Within vdW-DF3-opt1, LiHgBiF6 (P3) is found to have a m_e* of 1.68 m_e.